Computed values

Task: estimate the HSE06 with independent particles result for hexagonal F3 Fe1 [P6_322] (wavelength: 193).
Answer: absorption coefficient at 193 nm on HSE06's bands 33.60 per μm, electronic permittivity by independent particles on HSE06's bands 2.52 and Abbe number on HSE06's bands 35.5